Simulation summary

Within DFT-r2SCAN, Hf4MoIr3 [Im-3m] is found to have a net magnetic moment of 0.00 μB/formula unit.
Within HSEsol, Ba2CsBr5 [P21/c, monoclinic] is found to have a net magnetic moment of 0.00 μB/formula unit.
Pb8Ge7SiF48 [P-1, triclinic] was studied in PBE0, where its net magnetic moment equals 0.00 μB/formula unit.
Within r²SCAN+U, NaFeSe2O8 [C2/m, monoclinic] is found to have a net magnetic moment of 0.00 μB/formula unit.
Within DFT-r2SCAN, double perovskite MgSr2TeO6 [I4/m, tetragonal] is found to have a net magnetic moment of 0.00 μB/formula unit.
Within DFT-r2SCAN, Ta2Sn2O7 [P21/c, monoclinic] is found to have a net magnetic moment of 0.00 μB/formula unit.
brannerite-type manganese metavanadate [C2/m, monoclinic] was studied in r²SCAN+U, where its net magnetic moment equals 5.00 μB/formula unit.
Within DFT-r2SCAN, ZnW7 [Im-3m, cubic] is found to have a net magnetic moment of 0.00 μB/formula unit.